Simulation summary

When Rh4Au2Ni5 in P-1 is calculated with PBEsol+DMFT, the γ is 78.09 mJ/(mol K²).

We ran DFT-r2SCAN on cubic HgF2 and found that its mean linear expansion coefficient α at 300 K is 18.90 ×10⁻⁶ K⁻¹, its Cp (300 K) is 71.46 J/(mol K) and its 298.15 K entropy is 97.41 J/(mol K).

We ran DFT-r2SCAN on PrZn2Al2 in I4/mmm and found that its E_above_hull is 0.0 meV per atom, its DOS(EF) is 0.27 per eV per atom, its band-structure Sommerfeld coefficient γ_band is 3.20 mJ/(mol K²) and its ρ_calc is 5.63 g/cc.

We ran PBEsol+DMFT on a (11-20)-oriented surface of Co3PtPd in R3m, #160 (thickness t = 5.3 Å) and found that its γ is 146.55 mJ/(mol K²).

We ran DFT-r2SCAN on ordered TiGe0.5Si1.5 in Pmmn, #59 and found that its heat capacity at constant volume (50 K) is 6.3 J/(mol K), its heat capacity at constant volume (100 K) is 27.6 J/(mol K), its heat capacity at constant volume (200 K) is 55.2 J/(mol K), its heat capacity at constant volume (298 K) is 64.8 J/(mol K), its heat capacity at constant volume (600 K) is 72.3 J/(mol K) and its heat capacity at constant volume (1000 K) is 73.8 J/(mol K).

We ran PBEsol+DMFT on Ta3Pd in Pm-3n and found that its γ is 7.844 mJ/(mol K²).

When K2TiO3 in Cmcm, #63 is calculated with DFT-r2SCAN, the S_vib at 50 K is 14.4 J/(mol K), the S_vib at 100 K is 47.4 J/(mol K), the S_vib at 200 K is 105.6 J/(mol K), the S_vib at 298 K is 150.6 J/(mol K), the S_vib at 600 K is 243.6 J/(mol K) and the S_vib at 1000 K is 317.4 J/(mol K).

We ran r2SCAN, harmonic, at constant volume on BaMg2Sb2 in P-3m1, #164 and found that its harmonic heat capacity CV at 298 K (r2SCAN) is 119.0 J/(mol K).